First-principles data

[PBEsol+DMFT at 600 K with a fixed double counting] Nb₃Mn₃BeSi₂ (P6̄2m, hexagonal), double counting: fixed, bands: pbesol, kelvin: 600: magnetic-ion contribution to the states at the poorer edge of the DMFT gap (0 if there is no gap or a wide band sets it) = 0.00 %